Computed values

Within r2SCAN, rhombohedral Sr3Ca2Al9 (R-3m) is found to have an avg. Bader vol. (Sr) of 20.2 Å^3, an avg. Bader vol. (Ca) of 15.7 Å^3 and an avg. Bader vol. (Al) of 27.2 Å^3.
Within r²SCAN+U, orthorhombic TlFe3F9 (Amm2) is found to have an avg. Bader vol. (Tl) of 32.8 Å^3, an avg. Bader vol. (Fe) of 8.1 Å^3 and an avg. Bader vol. (F) of 15.1 Å^3.
Within r²SCAN+rVV10, C6H18Cl4CoN2 (P-1) is found to have an avg. Bader vol. (N) of 12.5 Å^3, an avg. Bader vol. (H) of 5.5 Å^3, an avg. Bader vol. (Co) of 12.6 Å^3, an avg. Bader vol. (C) of 8.2 Å^3 and an avg. Bader vol. (Cl) of 33.1 Å^3.
monoclinic Mg8NiAu2 (C2/m) was studied in r2SCAN, where its avg. Bader vol. (Mg) equals 7.6 Å^3, its avg. Bader vol. (Ni) equals 49.9 Å^3 and its avg. Bader vol. (Au) equals 48.5 Å^3.
tetragonal Zr2Ni2Al (P4/mbm) was studied in r2SCAN, where its avg. Bader vol. (Zr) equals 14.1 Å^3, its avg. Bader vol. (Ni) equals 18.1 Å^3 and its avg. Bader vol. (Al) equals 16.7 Å^3.
orthorhombic TiMoGe (Pnma) was studied in r2SCAN, where its avg. Bader vol. (Ti) equals 10.9 Å^3, its avg. Bader vol. (Mo) equals 17.5 Å^3 and its avg. Bader vol. (Ge) equals 18.9 Å^3.
tetragonal ZrRh4Al5 (P4/mmm) was studied in r2SCAN, where its avg. Bader vol. (Zr) equals 17.2 Å^3, its avg. Bader vol. (Rh) equals 22.2 Å^3 and its avg. Bader vol. (Al) equals 7.5 Å^3.
Within r2SCAN, ZrCuZn (Immm) is found to have an avg. Bader vol. (Zr) of 15.0 Å^3, an avg. Bader vol. (Cu) of 16.2 Å^3 and an avg. Bader vol. (Zn) of 16.2 Å^3.